When LaIrPtSi2 (space group P4/nmm) is calculated with PET-OMAD-S (machine-learned potential), the unit cell volume is 175.1 Å³ and the number of atoms in the cell is 10.

When TiCoPtGa (space group I-4m2) is calculated with LDA, the cell volume V is 104.2 Å³ and the number of formula units Z is 2.

We ran PBEsol on W3MoN4 (space group Fdd2) and found that its cell volume (64 atoms) is 641.2 Å³ and its volume per atom is 10.02 Å³.

We ran LDA on Sn3Ge2SiN8 (space group R3m) and found that its cell volume V (hexagonal axes, 42 atoms) is 463.3 Å³.

We ran r2SCAN on HoGa3 (space group R-3m) and found that its unit cell volume (hexagonal axes) is 1122 Å³ and its number of atoms in the cell is 60.

When Al6CON4 (space group P21) is calculated with r2SCAN, the volume of the unit cell is 255.4 Å³ and the number of formula units Z is 2.

When TaNbN2 (space group P4/mmm) is calculated with PET-MAD-S 1.6 (machine-learned potential), the unit cell volume (4 atoms) is 42.79 Å³.

We ran revPBE on SrPd2As2 (space group I4/mmm) and found that its unit cell volume is 212.8 Å³ and its number of atoms in the cell is 10.

When Sn3Hg3Se5Te (space group P4mm) is calculated with PET-OMAD-S (machine-learned potential), the unit cell volume is 303.4 Å³, the number of formula units Z is 1 and the volume per atom is 25.29 Å³.

When Ba2Ag (space group I4/mmm) is calculated with PBEsol, the unit cell volume is 241.1 Å³ and the number of formula units Z is 2.

When B2 BeNi is calculated with PBE, the volume of the conventional unit cell is 17.90 Å³, the number of formula units Z is 1 and the volume per atom is 8.949 Å³.

When TiTaVO6 (space group P42nm) is calculated with r2SCAN+U, the unit cell volume is 195.7 Å³ and the number of atoms in the cell is 18.

When RbTlI2O6 (space group Pm) is calculated with SevenNet-l3i5 (machine-learned potential), the unit cell volume (Z = 1) is 197.5 Å³ and the volume per atom is 19.75 Å³.

We ran r2SCAN on CaPdCu (space group Pnma) and found that its volume of the conventional unit cell (Z = 4) is 228.0 Å³.

When PbSrZrSnO6 (space group F-43m) is calculated with SevenNet-0 (machine-learned potential), the unit cell volume (40 atoms) is 574.3 Å³ and the volume per atom is 14.36 Å³.

When Au2CuSbS4 (space group I-42m) is calculated with PBEsol, the volume of the conventional unit cell is 345.4 Å³, the number of atoms in the cell is 16 and the volume per atom is 21.59 Å³.

We ran HSEsol on Ge2TeSe (space group R3m) and found that its cell volume (hexagonal axes) is 292.7 Å³, its number of formula units Z is 3 and its volume per atom is 24.39 Å³.

We ran PBEsol on MgNiO3 (space group R-3) and found that its volume of the conventional unit cell (hexagonal axes) is 279.3 Å³, its number of formula units Z is 6 and its volume per atom is 9.310 Å³.

We ran rev-vdW-DF2 on Na3HO (space group R-3) and found that its volume of the conventional unit cell (hexagonal axes, Z = 6) is 495.6 Å³ and its volume per atom is 16.52 Å³.

We ran r2SCAN+U on Fe(BF4)F (space group P4/n) and found that its unit cell volume (14 atoms) is 161.4 Å³.

When BaV2O5(SeO3) (space group Pnma) is calculated with HSE06, the volume of the unit cell (Z = 4) is 694.6 Å³ and the volume per atom is 14.47 Å³.

We ran MEAM (force field) on Ni (space group Fm-3m) and found that its unit-cell volume (4 atoms) is 43.67 Å³.

When CdSnO3 (space group Pnma) is calculated with PET-OMat-S (machine-learned potential), the unit-cell volume is 253.6 Å³ and the number of atoms in the cell is 20.

When PtCu3 (space group P63/mmc) is calculated with LDA, the cell volume (Z = 2) is 95.76 Å³.

When CuCd3 (space group P42/mnm) is calculated with r2SCAN, the conventional cell volume is 320.8 Å³ and the number of formula units Z is 4.

When LiB3O5 (space group Pna21) is calculated with HSE06, the cell volume is 263.9 Å³ and the number of atoms in the cell is 36.

When B6P3AsSb2 (space group P3m1) is calculated with PBEsol, the volume of the conventional unit cell (12 atoms) is 167.8 Å³.

We ran r2SCAN on CaZn3As3 (space group P63/mmc) and found that its conventional cell volume (Z = 2) is 302.3 Å³.

We ran r2SCAN on Cs2La3YCl14 (space group Cmcm) and found that its volume of the conventional unit cell (80 atoms) is 2397 Å³.

When Sr6Bi2Al12O27 (space group R3) is calculated with r2SCAN, the cell volume V (hexagonal axes) is 1954 Å³ and the number of formula units Z is 3.

We ran BEEF-vdW on L21-Ni2TiAl and found that its volume of the conventional unit cell (16 atoms) is 207.0 Å³.

When CuAl2PSe2 (space group I-4m2) is calculated with PBEsol, the volume of the unit cell is 251.7 Å³ and the number of atoms in the cell is 12.